Calculated properties

DFT (LDA) gives the niobium vanadium chromium nitride NbV2CrN4 [Cmmm, #65] a net magnetization of 0.20 μB per atom.
r2SCAN+U predicts that Sr3TiTa2O9 [C2/m] has a net magnetization of 0.00 μB per atom.
MS-B86bl predicts that LaIrSbO6 [P312] (-4.5% biaxial strain in the (0001) plane) has a net magnetization of 0.11 μB per atom.
DFT-r2SCAN gives Li2CdSnS4 [I-4] a net magnetization of 0.00 μB per atom.
DFT-r2SCAN gives the scandium boride ScB4 [P4/mbm, #127] a net magnetization of 0.00 μB per atom.
DFT-r2SCAN gives perovskite LuNiO3 [Pnma, #62] a net magnetization of 0.20 μB per atom.
DFT-HSE06 predicts that BiNi2GaO6 [R3] (-2.4% biaxial strain in the (11-20) plane) has a net magnetization of 0.20 μB per atom.
r2SCAN+rVV10 gives the silver cadmium indium sulfide AgCd2InS4 [Pmn21, #31] a net magnetization of 0.00 μB per atom.